Task: estimate the PBE perturbation theory with r2SCAN-D4 force constants result for Be-ZIF with F at the 2-position and N at the 4- and 5-positions of the linker.
Answer: low-frequency dielectric constant 1.91